NiIn2 (Fm-3m) by SevenNet-l3i5 (machine-learned potential) → conventional cell volume 243.5 Å³, number of formula units Z 4